Calculated properties

Within TPSS, V2O3 in Pnma (remark: another spin order may be lower) is found to have a magnetic moment of 3.32 μB per formula unit. the Mg-Co-Ir-Sn compound MgCoIrSn in F4̄3m was studied in DFT (LDA), where its magnetic moment equals 0.13 μB per formula unit. Within r²SCAN+rVV10, L12 InLa₃ (remark: the magnetic order is undecided) is found to have a magnetic moment of 0.67 μB per formula unit. H₂MnO₂ in C2/m was studied in rev-vdW-DF2, where its magnetic moment equals 0.00 μB per formula unit. Within DFT-r2SCAN, CrNaP₂S₆ in P2₁/c is found to have a magnetic moment of 0.00 μB per formula unit. silver iron chromium fluoride (AgFeCrF₇) in Cc was studied in r²SCAN+rVV10, where its magnetic moment equals 0.00 μB per formula unit. Within DFT-r2SCAN, the Ca-Ag-Ga compound Ca₃Ag₂Ga₉ in Pmmn is found to have a magnetic moment of 0.00 μB per formula unit. magnesium gold scandium oxide (Mg₂AuScO₄) in P3̄m1 was studied in HSEsol, where its magnetic moment equals 0.00 μB per formula unit. Within r²SCAN+rVV10, cesium potassium gold fluoride (Cs₂KAuF₆) in P4/mmm is found to have a magnetic moment of 0.00 μB per formula unit. Within DFT-r2SCAN, iron beryllium silicide (Fe₁₀BeSi₆) in P3̄1m is found to have a magnetic moment of 17.70 μB per formula unit. Within DFT-HSE06, iron boride (FeB) in Cmcm is found to have a magnetic moment of 2.18 μB per formula unit. Within r²SCAN+U, CrLi₅Mn₂O₁₀Ti₂ in C2/m is found to have a magnetic moment of 0.00 μB per formula unit.